Compound & Case & Functional & Remark & Highest stable charge state [e] & Most negative stable charge state [e] \\
\hline
bixbyite indium oxide & (F_O + Va_O) complex & HSE06 & shallow levels aren't counted & 3 & 1 \\